First-principles data

tetragonal Sr3AlHO4 in No. 140, holes by r2SCAN + spin-orbit coupling → S (600 K, doping 1e+18 cm⁻³) 781 μV/K, S (600 K, doping 1e+19 cm⁻³) 583 μV/K, S (600 K, doping 1e+20 cm⁻³) 385 μV/K, S (600 K, doping 1e+21 cm⁻³) 191 μV/K
orthorhombic tellurium(IV) oxide in No. 46, holes by r2SCAN + spin-orbit coupling → S (600 K, doping 1e+18 cm⁻³) 756 μV/K, S (600 K, doping 1e+19 cm⁻³) 558 μV/K, S (600 K, doping 1e+20 cm⁻³) 360 μV/K, S (600 K, doping 1e+21 cm⁻³) 167 μV/K
Be2GeSiAs4 in I-4, electrons by r2SCAN + spin-orbit coupling (remark: The undoped crystal's own electrons and holes change the coefficient by 10 μV/K or more up to 10¹⁸ per cm³ at 900 K, and the second set's often at heavier doping and lower temperature too. Those values hang on the gap, and on giving electrons and holes the same relaxation time. r2SCAN usually makes a gap too narrow. HSE06 gives these bands a gap of 1.15 eV) → S (600 K, doping 1e+18 cm⁻³) -445 μV/K, S (600 K, doping 1e+19 cm⁻³) -253 μV/K, S (600 K, doping 1e+20 cm⁻³) -102 μV/K
chalcopyrite InAlAs2 in I-42d, electrons by r2SCAN + spin-orbit coupling → S (600 K, doping 1e+18 cm⁻³) -281 μV/K, S (600 K, doping 1e+19 cm⁻³) -119 μV/K, S (600 K, doping 1e+20 cm⁻³) -108 μV/K
tetragonal ThCuPO in No. 129, holes by r2SCAN + spin-orbit coupling (remark: The undoped crystal's own electrons and holes change the coefficient by 10 μV/K or more up to 10²⁰ per cm³ at 300 K, up to 10²⁰ at 600 K and up to 10²⁰ at 900 K, and the second set's often at heavier doping and lower temperature too. Those values, of which some even have their sign reversed, hang on the overlap, and on giving electrons and holes the same relaxation time. r2SCAN can close a real gap) → S (600 K, doping 1e+19 cm⁻³) 4 μV/K, S (600 K, doping 1e+20 cm⁻³) 42 μV/K, S (600 K, doping 1e+21 cm⁻³) 44 μV/K
orthorhombic Ga2SnSe4 in No. 66, conduction electrons by r2SCAN + spin-orbit coupling → S (600 K, doping 1e+18 cm⁻³) -622 μV/K, S (600 K, doping 1e+19 cm⁻³) -425 μV/K, S (600 K, doping 1e+20 cm⁻³) -238 μV/K, S (600 K, doping 1e+21 cm⁻³) -88 μV/K
rhombohedral MgCd4S5 in No. 160, holes by HSE06 + spin-orbit coupling → S (600 K, doping 1e+18 cm⁻³) 646 μV/K, S (600 K, doping 1e+19 cm⁻³) 448 μV/K, S (600 K, doping 1e+20 cm⁻³) 256 μV/K, S (600 K, doping 1e+21 cm⁻³) 110 μV/K
orthorhombic barium aluminum oxide in No. 40, holes by HSE06 + spin-orbit coupling → S (600 K, doping 1e+18 cm⁻³) 706 μV/K, S (600 K, doping 1e+19 cm⁻³) 508 μV/K, S (600 K, doping 1e+20 cm⁻³) 314 μV/K, S (600 K, doping 1e+21 cm⁻³) 151 μV/K
delta-uranyl oxide, holes by r2SCAN + spin-orbit coupling (remark: The undoped crystal's own electrons and holes change the coefficient by 10 μV/K or more up to 10¹⁸ per cm³ at 900 K, and the second set's often at heavier doping and lower temperature too. Those values hang on the gap, and on giving electrons and holes the same relaxation time. r2SCAN usually makes a gap too narrow. HSE06 gives these bands a gap of 2.39 eV) → S (600 K, doping 1e+18 cm⁻³) 611 μV/K, S (600 K, doping 1e+19 cm⁻³) 413 μV/K, S (600 K, doping 1e+20 cm⁻³) 222 μV/K, S (600 K, doping 1e+21 cm⁻³) 74 μV/K
La3AlO6 in Cmc21, holes by r2SCAN + spin-orbit coupling → S (600 K, doping 1e+18 cm⁻³) 768 μV/K, S (600 K, doping 1e+19 cm⁻³) 569 μV/K, S (600 K, doping 1e+20 cm⁻³) 372 μV/K, S (600 K, doping 1e+21 cm⁻³) 181 μV/K
monoclinic sodium orthothioborate in No. 15, holes by HSE06 + spin-orbit coupling → S (600 K, doping 1e+18 cm⁻³) 784 μV/K, S (600 K, doping 1e+19 cm⁻³) 585 μV/K, S (600 K, doping 1e+20 cm⁻³) 387 μV/K, S (600 K, doping 1e+21 cm⁻³) 192 μV/K
SrBiO2(NO3) in Cm, holes by HSE06 + spin-orbit coupling → S (600 K, doping 1e+18 cm⁻³) 684 μV/K, S (600 K, doping 1e+19 cm⁻³) 486 μV/K, S (600 K, doping 1e+20 cm⁻³) 290 μV/K, S (600 K, doping 1e+21 cm⁻³) 115 μV/K
orthorhombic TaNiAs in No. 62, holes by r2SCAN + spin-orbit coupling (remark: The undoped crystal's own electrons and holes change the coefficient by 10 μV/K or more up to 10²¹ per cm³ at 300 K, up to 10²¹ at 600 K and up to 10²¹ at 900 K, and the second set's often at heavier doping and lower temperature too. Those values hang on the overlap, and on giving electrons and holes the same relaxation time. r2SCAN can close a real gap. HSE06 gives these bands no gap) → S (600 K, doping 1e+18 cm⁻³) 22 μV/K, S (600 K, doping 1e+19 cm⁻³) 23 μV/K, S (600 K, doping 1e+20 cm⁻³) 33 μV/K, S (600 K, doping 1e+21 cm⁻³) 66 μV/K
HfCuSiAs in P4/nmm, holes by r2SCAN + spin-orbit coupling (remark: The undoped crystal's own electrons and holes change the coefficient by 10 μV/K or more up to 10²¹ per cm³ at 300 K, up to 10²¹ at 600 K and up to 10²¹ at 900 K, and the second set's often at heavier doping and lower temperature too. Those values, of which some even have their sign reversed, hang on the overlap, and on giving electrons and holes the same relaxation time. r2SCAN can close a real gap) → S (600 K, doping 1e+18 cm⁻³) -14 μV/K, S (600 K, doping 1e+19 cm⁻³) -14 μV/K, S (600 K, doping 1e+20 cm⁻³) -14 μV/K, S (600 K, doping 1e+21 cm⁻³) -19 μV/K
tetragonal cadmium silicon diphosphide in No. 122, holes by HSE06 + spin-orbit coupling → S (600 K, doping 1e+18 cm⁻³) 635 μV/K, S (600 K, doping 1e+19 cm⁻³) 442 μV/K, S (600 K, doping 1e+20 cm⁻³) 273 μV/K, S (600 K, doping 1e+21 cm⁻³) 135 μV/K
trigonal BaCa2Te3 in No. 164, holes by HSE06 + spin-orbit coupling → S (600 K, doping 1e+18 cm⁻³) 533 μV/K, S (600 K, doping 1e+19 cm⁻³) 339 μV/K, S (600 K, doping 1e+20 cm⁻³) 163 μV/K
rhombohedral Ba3Y4O9 in No. 155, conduction electrons by HSE06 + spin-orbit coupling → S (600 K, doping 1e+18 cm⁻³) -598 μV/K, S (600 K, doping 1e+19 cm⁻³) -403 μV/K, S (600 K, doping 1e+20 cm⁻³) -228 μV/K, S (600 K, doping 1e+21 cm⁻³) -108 μV/K
monoclinic AsSe2 in No. 12, holes by HSE06 + spin-orbit coupling → S (600 K, doping 1e+18 cm⁻³) 663 μV/K, S (600 K, doping 1e+19 cm⁻³) 465 μV/K, S (600 K, doping 1e+20 cm⁻³) 270 μV/K, S (600 K, doping 1e+21 cm⁻³) 100 μV/K
orthorhombic Ag5VO4F2 in No. 38, holes by r2SCAN + spin-orbit coupling (remark: The undoped crystal's own electrons and holes change the coefficient by 10 μV/K or more up to 10¹⁹ per cm³ at 900 K, and the second set's often at heavier doping and lower temperature too. Those values hang on the gap, and on giving electrons and holes the same relaxation time. r2SCAN usually makes a gap too narrow. HSE06 gives these bands a gap of 1.97 eV) → S (600 K, doping 1e+18 cm⁻³) 741 μV/K, S (600 K, doping 1e+19 cm⁻³) 544 μV/K, S (600 K, doping 1e+20 cm⁻³) 346 μV/K, S (600 K, doping 1e+21 cm⁻³) 150 μV/K
fergusonite lutetium orthotantalate in No. 15, conduction electrons by r2SCAN + spin-orbit coupling → S (600 K, doping 1e+18 cm⁻³) -749 μV/K, S (600 K, doping 1e+19 cm⁻³) -551 μV/K, S (600 K, doping 1e+20 cm⁻³) -354 μV/K, S (600 K, doping 1e+21 cm⁻³) -167 μV/K
monoclinic Bi6TiO8(PO4)2 in No. 5, conduction electrons by r2SCAN + spin-orbit coupling → S (600 K, doping 1e+18 cm⁻³) -739 μV/K, S (600 K, doping 1e+19 cm⁻³) -541 μV/K, S (600 K, doping 1e+20 cm⁻³) -342 μV/K, S (600 K, doping 1e+21 cm⁻³) -140 μV/K
monoclinic Bi2(SeO3)2(SeO4) in No. 15, conduction electrons by HSE06 + spin-orbit coupling → S (600 K, doping 1e+18 cm⁻³) -738 μV/K, S (600 K, doping 1e+19 cm⁻³) -540 μV/K, S (600 K, doping 1e+20 cm⁻³) -342 μV/K, S (600 K, doping 1e+21 cm⁻³) -153 μV/K
tetragonal Ag2CdO4 in No. 88, holes by r2SCAN + spin-orbit coupling (remark: The undoped crystal's own electrons and holes change the coefficient by 10 μV/K or more up to 10¹⁹ per cm³ at 900 K, and the second set's often at heavier doping and lower temperature too. Those values, of which some even have their sign reversed, hang on the gap, and on giving electrons and holes the same relaxation time. r2SCAN usually makes a gap too narrow. HSE06 gives these bands a gap of 2.15 eV; The holes are so heavy that they may hop rather than move in bands, which the calculation assumes) → S (600 K, doping 1e+18 cm⁻³) 855 μV/K, S (600 K, doping 1e+19 cm⁻³) 660 μV/K, S (600 K, doping 1e+20 cm⁻³) 462 μV/K, S (600 K, doping 1e+21 cm⁻³) 264 μV/K
triclinic Bi2O(SO4)2 in No. 2, conduction electrons by HSE06 → S (600 K, doping 1e+18 cm⁻³) -636 μV/K, S (600 K, doping 1e+19 cm⁻³) -438 μV/K, S (600 K, doping 1e+20 cm⁻³) -237 μV/K, S (600 K, doping 1e+21 cm⁻³) -26 μV/K